First-principles data

MnMgTeO<sub>6</sub> (P312, #149) | DFT-PBEsol (remark: not the ground state) | unit-cell volume (Z = 1) 96.94 Å³ | volume per atom 10.77 Å³